Computed values

monoclinic Ge₂TeS₂ (Cc) (T/K = 300) was studied in r2SCAN+rVV10, where its a-axis lattice thermal conductivity equals 0.75 W m⁻¹ K⁻¹, its phonon thermal conductivity along b equals 0.75 W m⁻¹ K⁻¹ and its κ_L along c equals 0.73 W m⁻¹ K⁻¹.
rhombohedral Be₂Cd₂HgS₅ (R3m) was studied in r2SCAN, where its theoretical minimum direct band gap equals 1.098 eV.
Within r2SCAN, rhombohedral BaCa₂Zn₂Sn₂ (R3̄m) is found to have a volume-normalised absorption cross-section of a small spherical particle in water over 400–700 nm of 11 μm²/μm³ and a volume-normalised absorption cross-section of a small spherical particle in water over 700–1350 nm of 3.0 μm²/μm³.
P42/mnm MgF2(110) on Pm-3m TlCl(110) was studied in r2SCAN+rVV10, where its W_sep equals 0.482 J m⁻², its shortest interfacial contact distance equals 2.49 Å and its interface dipole equals 1.14 eV.
Within r2SCAN+U, monoclinic Y₂MnPdO₆ (P2₁/c) is found to have an energy above the convex hull of 80 meV atom⁻¹ and a ρ_calc of 6.26 g/cm³.
The 119Sn Mössbauer spectrum of Au2SnTe3 (C2/m) was studied in r2SCAN+rVV10, where its Sn Mössbauer isomer shift with respect to CaSnO₃ or SnO₂ equals 2.51 mm/s, its tin quadrupole splitting Δ equals 0.87 mm/s, its Sn-site V_zz equals -10.3 ×10²¹ V/m² and its Sn quadrupolar asymmetry parameter η_Q equals 0.35.
hexagonal HfTiZn₆ (P6̄m2) was studied in r2SCAN, where its reflectance at 450 nm equals 50 %, its reflectance at 550 nm equals 49 %, its reflectance at 633 nm equals 53 % and its reflectance at 650 nm equals 54 %.
Within r2SCAN, rhombohedral Ca₄ZnTa₃N₈ (R3̄m) is found to have a mean atoms-in-molecules (AIM) basin volume for Ca of 11.2 Å³, a mean atoms-in-molecules (AIM) basin volume for Zn of 9.6 Å³, a mean atoms-in-molecules (AIM) basin volume for Ta of 10.3 Å³ and a mean atoms-in-molecules (AIM) basin volume for N of 13.5 Å³.
Within r2SCAN, langasite-type Sr₃Al₃TaSi₂O₁₄ (T/K = 300) is found to have a heat-carrier mean free path (median) of 20 nm, a median group velocity v_g of the heat carriers of 2.8 km s⁻¹ and a median τ_ph (heat carriers) of 6.5 ps.
NiZrTe2 (Pmna) was studied in r2SCAN, where its ρ_calc equals 6.48 g/cm³, its crystal binding energy relative to isolated atoms equals 4.52 eV/atom and its Fermi-level density of states equals 0.19 per eV per atom.
AlB2-type TiB2 (P6/mmm) (at 600 K) was studied in r2SCAN (remark: metallic, and in good metals electrons carry most of the heat; by r2SCAN, their part is 110 W/(m K) at 300 K; the lattice part leaves out scattering by electrons, so may be too high), where its phonon thermal conductivity equals 57 W m⁻¹ K⁻¹, its κ_lat without phonon-isotope scattering equals 64 W m⁻¹ K⁻¹, its κ_L at 100 nm grain size equals 29 W m⁻¹ K⁻¹, its lattice contribution to the thermal diffusivity equals 14 mm²/s, its isochoric volumetric heat capacity equals 4.15 MJ/(m³ K) and its anharmonic phonon line width in % of frequency (heat-capacity-weighted average) equals 0.93.
The (001) facet of monoclinic Sr₂SiF₈ (C2/m) (4.4 Å thin film) was studied in r2SCAN, where its surface energy σ equals 0.39 J m⁻².